tetragonal Mg-Zr-Ag compound Mg4ZrAg in No. 123 | r²SCAN | unscreened Drude plasma energy 4.60 eV | lowest principal unscreened plasma frequency 2.87 eV | energy of the lowest plasmon mode 12.20 eV | LSPR quality factor −ε′/ε″ (λ = 633 nm) 0.17 | αs (opaque sample) 34 % | daylight transmission at 10 nm thickness 18 %